Calculated properties

compound, symmetry, functional, result
CaCu2S2, #139, rSCAN, unit cell volume 167.1 Å³; number of atoms in the cell 10
Al4N2PAs, #121, HISS, unit cell volume 239.9 Å³; number of formula units Z 2
zincblende boron phosphide, #216, "PET-MAD (a learned potential that was trained on r²SCAN), at its own relaxed structure and not DFT's", unit-cell volume (Z = 4) 93.60 Å³; volume per atom 11.70 Å³
CePtAl, #62, r2SCAN meta-GGA, cell volume V (12 atoms) 251.3 Å³; volume per atom 20.94 Å³
antimony triselenide (Sb2Se3), #167, PET-MAD-S 1.6 (machine-learned potential), "conventional cell volume (hexagonal axes, 30 atoms) 904.7 Å³; volume per atom 30.16 Å³"
LiCuNb2Se6, #146, r2SCAN meta-GGA, "cell volume V (hexagonal axes, 30 atoms) 647.4 Å³; volume per atom 21.58 Å³"
La4Si4I3, #12, r²SCAN+rVV10, volume of the unit cell (44 atoms) 1299 Å³; volume per atom 29.52 Å³
Al4As3F3, Cm, PET-MAD-S 1.6 (machine-learned potential), unit-cell volume 359.5 Å³; number of formula units Z 2
C10H10At2N2Pd, C2/m, r²SCAN+rVV10, conventional cell volume 656.6 Å³; number of atoms in the cell 50; volume per atom 13.13 Å³
K2MgCoH6, #164, PET-OMat-S (machine-learned potential), unit-cell volume (Z = 1) 144.4 Å³; volume per atom 14.44 Å³
C8H10N2, #14, r²SCAN+D3(BJ), unit-cell volume 343.7 Å³; number of atoms in the cell 40
BaInP, #156, BLYP+D3, volume of the unit cell (Z = 1) 97.23 Å³
Sr2VO4F, #57, r2SCAN meta-GGA, volume of the unit cell 541.4 Å³; number of formula units Z 4
CuSiP2, #122, HSE06 hybrid DFT, unit-cell volume 286.0 Å³; number of formula units Z 4; volume per atom 17.88 Å³
SrAs2O6, P-31m, GGA-PBE, cell volume (Z = 1) 117.2 Å³
SrZnAs2, #62, r2SCAN meta-GGA, unit cell volume 370.2 Å³; number of formula units Z 4
molybdenum difluoride dioxide (MoO2F2), #63, rev-vdW-DF2, volume of the unit cell 262.2 Å³; number of atoms in the cell 20
HfMoO5, #5, PET-MAD-S 1.6 (machine-learned potential), conventional cell volume 345.1 Å³; number of formula units Z 4
In3Al2P2Sb3, #160, MACE-MPA-0+D3(BJ) (machine-learned potential), "cell volume V (hexagonal axes, 30 atoms) 837.4 Å³"
CaNi2Si, #194, r2SCAN meta-GGA, unit-cell volume 133.7 Å³; number of atoms in the cell 8; volume per atom 16.71 Å³
SnGe4STe4, #160, PET-OMat-S (machine-learned potential), "unit cell volume (hexagonal axes, 30 atoms) 837.1 Å³"
Pt5Ni4Cu, #123, r²SCAN+rVV10, cell volume 130.4 Å³; number of formula units Z 1
LiMg2InS4, #10, r2SCAN meta-GGA, unit cell volume (Z = 1) 144.8 Å³; volume per atom 18.10 Å³
ZnGaO(PO4), #12, r2SCAN meta-GGA, unit cell volume (32 atoms) 378.2 Å³